DFT results

| Formula | Space group | Case | Functional | Remark | Result |
|---|---|---|---|---|---|
| Sr2Zn3Ga4Al | P-4m2, #115 | - | DFT-r2SCAN | - | size of the Al NMR quadrupolar coupling CQ 5.18 MHz; highest ν_NQR(Al) 1.55 MHz |
| Sr2CoTaO6 | Fm-3m, #225 | interstitial O (O_i), in the growth regime where the defect forms most readily | r²SCAN with HSE06 band edges | further charges may be stable | ΔEf(q = 0) with the Fermi energy at the VBM 3.10 eV; ΔEf(q = -1) with the Fermi energy at the VBM 6.10 eV; ΔEf(q = -2) with the Fermi energy at the VBM 9.30 eV |
| KDy(SO4)2·H2O | P21/c, #14 | - | DFT-r2SCAN | - | energy spacing of the two uppermost valence bands 0.00 eV |
| La6Co2N | C2/m, #12 | (010) slab, d_slab = 5.7 Å | DFT-PBEsol | - | γ_surf 0.78 J/m² |
| SrCoSb | P63/mmc, #194 | - | DFT-PBEsol | - | isotropic shear modulus μ (Hill approximation) 27.20 GPa; Hill Young's modulus EH 71.49 GPa; second-order elastic constant C11 127.1 GPa; second-order elastic constant C12 81.20 GPa; second-order elastic constant C13 34.43 GPa; second-order elastic constant C33 71.83 GPa |
| Tl3ThF7 | Cmcm | - | DFT-r2SCAN | - | average electron effective mass 0.56 m0 |
| Mn4FeCo10Ge5 | R-3m | - | DFT-r2SCAN | - | manganese 3d density of states at the Fermi energy per eV per manganese atom 0.30; iron 3d density of states at the Fermi energy per eV per iron atom 0.073; cobalt 3d density of states at the Fermi energy per eV per cobalt atom 0.25; germanium 4s density of states at the Fermi energy per eV per germanium atom 0.024; germanium 4p density of states at the Fermi energy per eV per germanium atom 0.17 |
| Nb2RhSe6 | C2/m | - | r²SCAN+rVV10 | - | volume 21.9 Å³ per atom |